Simulation summary

| Formula | Symmetry | Functional | Closest atom–atom distance [angstrom] |
|---|---|---|---|
| AgZnInSe3 | Cm | HSE06 | 2.428 |